We ran r²SCAN+rVV10 on BiIn2GaS6 (P21/m, no. 11) (at 300 K) and found that its lattice thermal conductivity along the a axis within a single 100 nm grain is 0.74 W m⁻¹ K⁻¹, its κL along b in a single 100 nm grain is 3.0 W m⁻¹ K⁻¹ and its lattice thermal conductivity κL of an individual 100 nm crystallite along the c axis is 0.79 W m⁻¹ K⁻¹.
When Zr2Ni2AlSb (I-42d, no. 122) (at 300 K) is calculated with r²SCAN, the lattice thermal conductivity along the a axis within a single 100 nm grain is 7.3 W m⁻¹ K⁻¹, the κL along b in a single 100 nm grain is 7.3 W m⁻¹ K⁻¹ and the lattice thermal conductivity κL of an individual 100 nm crystallite along the c axis is 6.5 W m⁻¹ K⁻¹.
When Ba3Fe3NbSi2O14 (P321) (at 600 K) is calculated with r²SCAN+U, the lattice thermal conductivity along the a axis within a single 100 nm grain is 1.2 W m⁻¹ K⁻¹, the κL along b in a single 100 nm grain is 1.2 W m⁻¹ K⁻¹ and the lattice thermal conductivity κL of an individual 100 nm crystallite along the c axis is 1.5 W m⁻¹ K⁻¹.
When ZnBeS2 (P3m1) (at 600 K) is calculated with r²SCAN, the lattice thermal conductivity along the a axis within a single 100 nm grain is 7.7 W m⁻¹ K⁻¹, the κL along b in a single 100 nm grain is 7.7 W m⁻¹ K⁻¹ and the lattice thermal conductivity κL of an individual 100 nm crystallite along the c axis is 4.4 W m⁻¹ K⁻¹.
When BaGa(BO3)F2 (P63/m) (at 300 K) is calculated with r²SCAN, the lattice thermal conductivity along the a axis within a single 100 nm grain is 2.0 W m⁻¹ K⁻¹, the κL along b in a single 100 nm grain is 2.0 W m⁻¹ K⁻¹ and the lattice thermal conductivity κL of an individual 100 nm crystallite along the c axis is 1.8 W m⁻¹ K⁻¹.
When ZrMoO4 (C2/m, no. 12) (at 300 K) is calculated with r²SCAN+U, the lattice thermal conductivity along the a axis within a single 100 nm grain is 9.9 W m⁻¹ K⁻¹, the κL along b in a single 100 nm grain is 10 W m⁻¹ K⁻¹ and the lattice thermal conductivity κL of an individual 100 nm crystallite along the c axis is 18 W m⁻¹ K⁻¹.
When Mg6MnVO8 (P4/mmm, no. 123) (at 600 K) is calculated with r²SCAN+U, the lattice thermal conductivity along the a axis within a single 100 nm grain is 8.2 W m⁻¹ K⁻¹, the κL along b in a single 100 nm grain is 8.2 W m⁻¹ K⁻¹ and the lattice thermal conductivity κL of an individual 100 nm crystallite along the c axis is 5.5 W m⁻¹ K⁻¹.
We ran r²SCAN on NdTm3S6 (P21/m, no. 11) (at 300 K) and found that its lattice thermal conductivity along the a axis within a single 100 nm grain is 1.6 W m⁻¹ K⁻¹, its κL along b in a single 100 nm grain is 3.3 W m⁻¹ K⁻¹ and its lattice thermal conductivity κL of an individual 100 nm crystallite along the c axis is 2.1 W m⁻¹ K⁻¹.
We ran r²SCAN on alpha-Li3AlF6 (at 300 K) and found that its lattice thermal conductivity along the a axis within a single 100 nm grain is 1.9 W m⁻¹ K⁻¹, its κL along b in a single 100 nm grain is 2.3 W m⁻¹ K⁻¹ and its lattice thermal conductivity κL of an individual 100 nm crystallite along the c axis is 2.7 W m⁻¹ K⁻¹.
We ran r²SCAN+rVV10 on Rb2Th2S5 (Cmce, no. 64) (at 300 K) and found that its lattice thermal conductivity along the a axis within a single 100 nm grain is 0.65 W m⁻¹ K⁻¹, its κL along b in a single 100 nm grain is 1.5 W m⁻¹ K⁻¹ and its lattice thermal conductivity κL of an individual 100 nm crystallite along the c axis is 1.6 W m⁻¹ K⁻¹.
When Cu4HfS4 (I-42m, no. 121) (at 300 K) is calculated with r²SCAN, the lattice thermal conductivity along the a axis within a single 100 nm grain is 1.1 W m⁻¹ K⁻¹, the κL along b in a single 100 nm grain is 1.1 W m⁻¹ K⁻¹ and the lattice thermal conductivity κL of an individual 100 nm crystallite along the c axis is 0.76 W m⁻¹ K⁻¹.
We ran r²SCAN on Lu3AlO6 (Cmc21, no. 36) (at 600 K) and found that its lattice thermal conductivity along the a axis within a single 100 nm grain is 2.1 W m⁻¹ K⁻¹, its κL along b in a single 100 nm grain is 1.9 W m⁻¹ K⁻¹ and its lattice thermal conductivity κL of an individual 100 nm crystallite along the c axis is 2.8 W m⁻¹ K⁻¹.
When Mg2RuH4 (Cmcm, no. 63) (at 300 K) is calculated with r²SCAN, the lattice thermal conductivity along the a axis within a single 100 nm grain is 4.2 W m⁻¹ K⁻¹, the κL along b in a single 100 nm grain is 4.5 W m⁻¹ K⁻¹ and the lattice thermal conductivity κL of an individual 100 nm crystallite along the c axis is 6.1 W m⁻¹ K⁻¹.
We ran r²SCAN on Ca2Pt3O8 (C2/m, no. 12) (at 600 K) and found that its lattice thermal conductivity along the a axis within a single 100 nm grain is 3.4 W m⁻¹ K⁻¹, its κL along b in a single 100 nm grain is 6.7 W m⁻¹ K⁻¹ and its lattice thermal conductivity κL of an individual 100 nm crystallite along the c axis is 7.1 W m⁻¹ K⁻¹.
When CdPt3O6 (Cmmm) (at 600 K) is calculated with r²SCAN, the lattice thermal conductivity along the a axis within a single 100 nm grain is 9.0 W m⁻¹ K⁻¹, the κL along b in a single 100 nm grain is 8.2 W m⁻¹ K⁻¹ and the lattice thermal conductivity κL of an individual 100 nm crystallite along the c axis is 14 W m⁻¹ K⁻¹.
We ran r²SCAN+rVV10 on MnPS3 (C2/m, no. 12) (at 300 K) and found that its lattice thermal conductivity along the a axis within a single 100 nm grain is 4.2 W m⁻¹ K⁻¹, its κL along b in a single 100 nm grain is 4.0 W m⁻¹ K⁻¹ and its lattice thermal conductivity κL of an individual 100 nm crystallite along the c axis is 1.2 W m⁻¹ K⁻¹.